D019 Fe<sub>3</sub>Ga
functional: r²SCAN
net moment: 1.84 μB/atom

PdPt<sub>6</sub>Ge (Fmmm)
functional: r²SCAN
reflectance (450 nm): 62 %
reflectance (550 nm): 67 %
reflectance (633 nm): 70 %
reflectance (650 nm): 71 %

InCs4AsCl12 (P4/mmm)
functional: HSE
calculated band gap: 1.58 eV

(114)-oriented La<sub>2</sub>Pd<sub>4</sub>P<sub>3</sub> surface (I-4m2), Pd-terminated, with P beneath
functional: r²SCAN
tensile surface stress averaged over directions: 1.2 N/m